Simulation summary

With r²SCAN, we obtain for Mn1 O6 Sb1 Sr2 (Fm-3m) a magnetization M of 0.4 μB per atom.
With r²SCAN+U, we obtain for F7 Li1 V1 Zn1 (P-1) a ΔHf of -2.9 eV/atom.
With r²SCAN+rVV10, we obtain for tungstenite (tungsten disulphide) (P6₃/mmc) a magnetization M of 0.0 μB per atom.
Calculations on Al2 As1 Sb1 (P-4m2) ((001)-plane biaxial strain: +2%) with PBEsol+SOC yield a volume per atom of 27 A^3/atom.
With GGA-PBEsol, we obtain for Sr (Im-3m) a c44 of 15.20 GPa and a Poisson's ratio (Hill) of 0.261. In experiments on Sr (α (A1), Fm-3m), the Poisson's ratio is 0.28 (298 K).
Calculations on C2 Pd1 Ru5 Th2 (P4/mmm) (non-spin-polarized) with r²SCAN+rVV10 yield a mass per unit volume of 12.18 g/cm³, an atomization energy per atom of 6.88 eV/atom and a Fermi-level density of states of 0.585 per eV per atom.
With r²SCANh, we obtain for Ag1 Cl1 Co1 Se1 (I2₁2₁2₁) a calculated E_gap of 2.3 eV.
With VASP (PBE+U), we obtain for C in Al22Ga9In5N36 an energy level above the valence-band maximum (VBM) of 1.260 eV, a log₁₀ of the hole capture coefficient Cp of -11.8 cm³/s, a DLTS T_max of 744 K and a radiative Cn of 0.241 10⁻¹³ cm³/s.
With r²SCAN+rVV10, we obtain for the (111) surface of LiCdSb (F-43m) (remark: may be polar) a γ_surf of 0.6 J/m2.
With PBE+D3(BJ), we obtain for a two-dimensional crystal of 2H-tantalum(IV) sulfide (P6₃/mmc) (2 layers thick) a cleavage energy Ecl of 0.5 J/m2.
With r²SCAN, we obtain for Ca2 N4 Sn1 Zn2 (R-3m) a mass per unit volume of 5.64 g/cm³, a decomposition energy (negative if stable) of 10 meV/atom and an atomization energy per atom of 3.84 eV/atom.
Calculations on arsenopyrite-type RuSbTe (P2₁/c) with r²SCAN yield a mass per unit volume of 8.70 g/cm³ and an atomization energy per atom of 4.06 eV/atom. In experiments on RuSbTe (P21/c), the density is 8.87 g/cm³ (arsenopyrite type, 298 K, X-ray density).